Computed values

C6H5F [P43212] was studied in r2SCAN+rVV10, where its cell volume (48 atoms) equals 454.1 Å³.
NiSn [Pnma] was studied in DFT-LDA, where its unit cell volume (8 atoms) equals 126.3 Å³ and its volume per atom equals 15.78 Å³.
Rb3CrF6 [Fm-3m] was studied in r2SCAN+rVV10, where its volume of the conventional unit cell equals 720.5 Å³ and its number of formula units Z equals 4.
Within SevenNet-l3i5 (machine-learned potential), RbCu2Cl2I [P21/m] (remark: doubtful: it relaxed to a cell whose proportions differ from the given one's by over 8%) is found to have a unit cell volume (12 atoms) of 347.4 Å³.
Ga3SbAs2 [P3m1] was studied in DFT (PBE), where its cell volume V (6 atoms) equals 154.8 Å³.
Within r2SCAN meta-GGA, BaCu2Ge2O7 [Pnma] is found to have a cell volume V (48 atoms) of 666.7 Å³.
MnVO3-II was studied in r2SCAN meta-GGA, where its volume of the conventional unit cell (Z = 4) equals 196.2 Å³.
(Se2S6)(I2) [C2/c] was studied in r2SCAN+D3, where its cell volume V (40 atoms) equals 1274 Å³.
Within DFT (PBEsol), Ba2La2Si3Ge [Cm] is found to have a volume of the unit cell of 449.8 Å³ and a number of atoms in the cell of 16.
Within HSE06 hybrid DFT, YCuZnAl2 [I4mm] is found to have a unit cell volume (10 atoms) of 179.3 Å³ and a volume per atom of 17.93 Å³.
InAg [Pmma] was studied in HSE03, where its conventional cell volume equals 83.15 Å³, its number of atoms in the cell equals 4 and its volume per atom equals 20.79 Å³.
HgZnGaAs2 [P2/m] was studied in DFT (PBE), where its unit cell volume (5 atoms) equals 111.2 Å³.
Within vdW-DF, LiScZr2O6 [R3] is found to have a unit cell volume (hexagonal axes) of 376.1 Å³ and a number of atoms in the cell of 30.
Mg2GeSiO6 [R3] was studied in PBE+D3(BJ), where its unit cell volume (hexagonal axes) equals 285.0 Å³, its number of atoms in the cell equals 30 and its volume per atom equals 9.502 Å³.
Y2GaSn3 [Amm2] was studied in r2SCAN meta-GGA, where its volume of the conventional unit cell equals 304.2 Å³ and its number of atoms in the cell equals 12.
Within DFT (PBE), GeSiO4 [P21] is found to have a unit cell volume of 184.3 Å³ and a number of atoms in the cell of 12.
BaCu2O2 [I41/amd] was studied in r2SCAN meta-GGA, where its cell volume V (20 atoms) equals 329.8 Å³.
Fe(BF4)F [C2/c] was studied in r2SCAN+U, where its unit cell volume equals 366.8 Å³ and its number of atoms in the cell equals 28.
HfPdCoSi2 [I-4m2] was studied in optB88-vdW, where its volume of the conventional unit cell equals 146.2 Å³ and its number of formula units Z equals 2.
Within r2SCAN meta-GGA, ScHf5 [P-62m] is found to have a unit cell volume of 135.2 Å³ and a number of formula units Z of 1.
Within r2SCAN meta-GGA, TiVN [P31m] is found to have a cell volume of 100.5 Å³ and a number of formula units Z of 3.
MoRh3Zn2 [P4/mmm] was studied in PET-OMAD-S (machine-learned potential), where its unit-cell volume (6 atoms) equals 81.16 Å³.
Mn2FeCo2Ni7 [Pm] was studied in MACE-MPA-0 (machine-learned potential), where its conventional cell volume equals 136.0 Å³ and its number of atoms in the cell equals 12.
Within r2SCAN meta-GGA, HfNi2ZnSb2 [R3m] is found to have a volume of the conventional unit cell (hexagonal axes) of 324.7 Å³ and a number of formula units Z of 3.